DFT results

| crystal | symmetry | method | result |
|---|---|---|---|
| BaIr2F12 | No. 2 | r²SCAN+rVV10 shifted to the HSE06 gap | refractive index n for 589 nm light polarised almost normal to the a–b plane 1.82; principal refractive index at 589 nm (11° from a) 2.45; index of refraction along b at a wavelength of 589 nm 2.91 |
| CsScP2Se2S5 | No. 5 | r²SCAN+rVV10 shifted to the HSE06 gap | refractive index n for 589 nm light polarised almost normal to the a–b plane 2.29; index of refraction along b at a wavelength of 589 nm 2.43; principal refractive index at 589 nm (8° from a) 2.45 |
| Cs3KRu2O8 | No. 164 | r²SCAN shifted to the HSE06 gap | no(589 nm) 1.90; refractive index along the c axis at 589 nm 1.95 |
| Ca5Al2Si3O14 | C2/c | r²SCAN shifted to the HSE06 gap | index of refraction along b at a wavelength of 589 nm 1.78; refractive index at 589 nm normal to the bc plane 1.78; refractive index along the c axis at 589 nm 1.80 |